| crystal | symmetry | functional | result |
|---|---|---|---|
| orthorhombic Sc2Te3 (scandium sesquitelluride) | Fddd, #70 | r²SCAN | cell volume 2428 Å³; number of atoms in the cell 80 |
| monoclinic LaScPd3 | P21/c, #14 | r²SCAN | cell volume (Z = 4) 400.2 Å³ |